{"formula": "CdN2", "sg": "I4/mmm, No. 139", "xc": "PET-MAD-S 1.6 (machine-learned potential)", "cell volume [Å³]": 291.1, "number of formula units Z": 2}
{"formula": "Mg3Si2Se6", "sg": "P-31c, No. 163", "xc": "r2SCAN+rVV10", "unit cell volume [Å³]": 498.7, "number of formula units Z": 2}
{"formula": "Ti5Ir4Al", "sg": "P4/mmm, No. 123", "xc": "r2SCAN+SOC", "conventional cell volume (Z = 1) [Å³]": 151.0}
{"formula": "Rb2MnCl6", "sg": "Fm-3m, No. 225", "xc": "r2SCAN+U+rVV10", "volume of the conventional unit cell [Å³]": 929.2, "number of formula units Z": 4}